Simulation summary

1. CsAgCuF$_6$ (C2/c): r²SCAN+rVV10 volume of the unit cell (Z = 4) 571.0 Å³
2. ZnAl$_3$ (Pm-3m): r²SCAN volume of the unit cell 62.72 Å³, number of formula units Z 1
3. Cs3U3NpS8 (R-3m): r²SCAN+rVV10 volume of the unit cell (hexagonal axes, Z = 3) 1424 Å³
4. ordered InP$_{0.75}$As$_{0.25}$ (R3m): PET-OMAD-S (machine-learned potential) volume of the unit cell (hexagonal axes) 626.3 Å³, number of atoms in the cell 24
5. AgF$_2$ (Immm): r²SCAN+D3(BJ) volume of the unit cell 82.45 Å³, number of atoms in the cell 6
6. Sn$_2$Ge$_3$S$_2$Se$_3$ (R3m): PET-OMat-S (machine-learned potential) volume of the unit cell (hexagonal axes) 735.2 Å³, number of formula units Z 3
7. SiO$_2$ (C2): non-SCC DFTB (tight binding) volume of the unit cell (Z = 8) 341.6 Å³
8. Zr3S3Se2Te (R3): HSE06+D3(BJ) volume of the unit cell (hexagonal axes, Z = 3) 634.1 Å³
9. B2 AlIr: PET-OMAD-S (machine-learned potential) volume of the unit cell 26.71 Å³, number of atoms in the cell 2
10. Li$_3$AgI$_4$ (Fmm2): r²SCAN volume of the unit cell (Z = 4) 1072 Å³
11. ilmenite MgTiO$_3$: PBE volume of the unit cell (hexagonal axes, 30 atoms) 316.1 Å³, volume per atom 10.54 Å³
12. Li2MoO3(TeO3) (P21/c): r²SCAN+D3 volume of the unit cell 477.6 Å³, number of formula units Z 4, volume per atom 11.94 Å³